Simulation summary

DFT-r2SCAN run on Y2AgZn3Al4 (space group P-4m2) finished: ε1 at 633 nm = 1.4, imaginary part of the dielectric function at 633 nm = 22
DFT-r2SCAN run on MgAu5Al (space group P4/mmm, no. 123) finished: ε1 at 633 nm = -20, imaginary part of the dielectric function at 633 nm = 10
DFT-r2SCAN run on ScCo2CP (space group Cmcm, no. 63) finished: ε1 at 633 nm = 2.5, imaginary part of the dielectric function at 633 nm = 22
DFT-r2SCAN run on Pt5Au3 (space group Pmmm) finished: ε1 at 633 nm = -16, imaginary part of the dielectric function at 633 nm = 18